r²SCAN predicts that a neutral oxygen-site vacancy in Ba<sub>2</sub>O<sub>6</sub>TaZr [No. 225] has a M<sub>tot</sub>(with vacancy) − M<sub>tot</sub>(pristine) of 0.00 Bohr magnetons.
HSE06 predicts that a neutral oxygen-site vacancy in B<sub>2</sub>CaO<sub>6</sub>Ti [No. 148] has a M<sub>tot</sub>(with vacancy) − M<sub>tot</sub>(pristine) of 0.00 Bohr magnetons.